Simulation summary

Calculations on CrNiF6 (Pn-3, cubic) with DFT-HSE06 yield a volume of the conventional unit cell (Z = 4) of 412.2 Å³. Calculations on Pb3BrF5 (Pm, monoclinic) with DFT-r2SCAN yield a volume of the conventional unit cell of 170.2 Å³ and a number of atoms in the cell of 9. Calculations on Lu4As2SbBi (P2/m) with DFT-r2SCAN yield a volume of the conventional unit cell (Z = 1) of 206.6 Å³. With rev-vdW-DF2, we obtain for ordered SnSSe0.75Te0.25 (P3m1, trigonal) a volume of the conventional unit cell of 304.2 Å³, a number of atoms in the cell of 12 and a volume per atom of 25.35 Å³. With DFT-PBE, we obtain for ordered Ge1.5Sn1.5N4 (Pm, monoclinic) a volume of the conventional unit cell of 208.0 Å³ and a number of atoms in the cell of 14. With DFT-r2SCAN, we obtain for AlPdBaSi2 (I-4m2, tetragonal) a volume of the conventional unit cell (10 atoms) of 201.3 Å³ and a volume per atom of 20.13 Å³. Calculations on rock salt SiC (Fm-3m, cubic) with DFT-r2SCAN yield a volume of the conventional unit cell of 65.38 Å³ and a number of formula units Z of 4. With HSEsol, we obtain for Pt5Ti (Cmmm, orthorhombic) a volume of the conventional unit cell (Z = 2) of 176.0 Å³ and a volume per atom of 14.66 Å³. Calculations on Na2K2SSe (P4mm, tetragonal) with DFT-r2SCAN yield a volume of the conventional unit cell of 163.4 Å³ and a number of formula units Z of 1. With DFT-PBE, we obtain for PdPtSi (F-43m, cubic) a volume of the conventional unit cell (Z = 4) of 188.5 Å³ and a volume per atom of 15.71 Å³. Calculations on W6Ta (R-3, rhombohedral) with PET-OMat-S (machine-learned potential) yield a volume of the conventional unit cell (hexagonal axes, Z = 3) of 344.5 Å³ and a volume per atom of 16.41 Å³. Calculations on CoCaNaF6 (C2, monoclinic) with r2SCAN+U yield a volume of the conventional unit cell of 732.2 Å³ and a number of formula units Z of 6. With DFT-PBEsol, we obtain for ordered BeZn1.5Cd0.5S2Te (P1, triclinic) a volume of the conventional unit cell (12 atoms) of 248.9 Å³. Calculations on Mg2CdZnS4 (P3m1) with DFT-r2SCAN yield a volume of the conventional unit cell of 180.0 Å³, a number of formula units Z of 1 and a volume per atom of 22.50 Å³. Calculations on C13H9NO3 (P-1, triclinic) with r2SCAN+rVV10 yield a volume of the conventional unit cell of 499.2 Å³ and a number of atoms in the cell of 52. With PET-OMat-S (machine-learned potential), we obtain for La2GaAlO6 (P4/mmm) a volume of the conventional unit cell of 115.4 Å³, a number of formula units Z of 1 and a volume per atom of 11.54 Å³.